Computed values

When ordered K0.25Li0.75Br (Pm-3m, cubic) is calculated with DFT-r2SCAN (remark: doubtful: the cell and its end members may not have kept one structure), the E_mix (ref. LiBr and KBr, both Fm-3m) is 131.5 meV per atom.

We ran DFT-PBEsol on ordered K0.75Li0.25Br (Pm-3m, cubic) (remark: doubtful: the cell and its end members may not have kept one structure) and found that its E_mix (ref. LiBr and KBr, both Fm-3m) is 80.05 meV per atom.